Calculated properties

With r2SCAN with HSE06 band edges, we obtain for H in an interstitial position in BaWTeO5F2 (space group P21/c) an ε(+/0) − E_v of 3.57 eV, a donor ionization energy (+/0) of 0.96 eV, an acceptor ionization energy (0/−) of 3.82 eV and an E_c − ε(0/−) of 0.71 eV.